Q: What does MACE-MPA-0 (machine-learned potential) give for Ta3NaCs2O9 in P-3m1 (remark: without LO-TO splitting)?
A: The top zone-centre optical mode is 813 cm⁻¹.

Q: What does PET-MAD-S 1.6 (machine-learned potential) give for InAuAgBa2 in Imm2 (remark: without LO-TO splitting)?
A: The top zone-centre optical mode is 103 cm⁻¹.

Q: What does vdW-DF2 give for copper silver sulfide (AgCuS) in P63/mmc (lattice fixed to that of NaCuS) (remark: without LO-TO splitting)?
A: The top zone-centre optical mode is 153 cm⁻¹.

Task: estimate the DFT-r2SCAN result for Mg4P6N12S in I-43m (remark: without LO-TO splitting).
Answer: top zone-centre optical mode 1166 cm⁻¹